DFT results

Formula & Space group & System & Functional & Remark & Result \\
\hline
zinc-blende GaP & F-43m & S on P's site next to S on P's site & HSE06 & the host may rearrange around S_P–S_P(0) & metastable (+1/0) charge transition level above the VBM 1.38 eV; metastable (+1/0) charge transition level below the CBM 0.86 eV \\
HfZrO4 & Pc & vacancy of O next to a vacancy of Zr, an ordered alloy & HSE06 & v_O–v_Zr(-6) may not be converged & metastable (−5/−6) charge transition level above the VBM 5.48 eV; metastable (−5/−6) charge transition level below the CBM 0.11 eV \\
α-Al2O3 & R-3c, #167 & oxygen self-interstitial & PBE0 & - & metastable (0/−1) charge transition level above the VBM 5.07 eV; metastable (−1/−2) charge transition level above the VBM 4.22 eV \\
wurtzite GaN & P63mc & As on N's site next to C on Ga's site & HSE06 & As_N–C_Ga can rearrange into a lower defect & metastable (+3/+2) charge transition level above the VBM 0.62 eV; metastable (+3/+2) charge transition level below the CBM 2.57 eV \\
4H-SiC & P63mc & interstitial H next to interstitial H & HSE06 & - & metastable (−1/−2) charge transition level above the VBM 1.57 eV; metastable (−1/−2) charge transition level below the CBM 1.57 eV \\
HfSiO4 & I41/amd, #141 & vacant silicon site & r2SCAN & v_Si(-4) may not be converged; v_Si can rearrange into a lower defect & metastable (−3/−4) charge transition level above the VBM 2.11 eV \\
cubic ZnS & - & vacancy-hydrogen pair (Va(S)–H(i)) & HSE06 & - & metastable (+3/+2) charge transition level above the VBM 1.70 eV; metastable (+3/+2) charge transition level below the CBM 1.67 eV; metastable (+1/0) charge transition level above the VBM 2.89 eV; metastable (+1/0) charge transition level below the CBM 0.48 eV; metastable (0/−1) charge transition level above the VBM 2.18 eV; metastable (0/−1) charge transition level below the CBM 1.19 eV \\
InGaZnO4 & P2/m, #10 & nitrogen-vacancy pair (N(O)–Va(Zn)), long-range-ordered alloy & r2SCAN & N_O–v_Zn can rearrange into a lower defect & metastable (−1/−2) charge transition level above the VBM 0.73 eV \\
sinoite (Si2N2O) & - & hydrogen-hydrogen pair (H(i)–H(i)) & HSE06 & the host may rearrange around H_i–H_i(-2) & metastable (−1/−2) charge transition level above the VBM 3.23 eV; metastable (−1/−2) charge transition level below the CBM 3.37 eV \\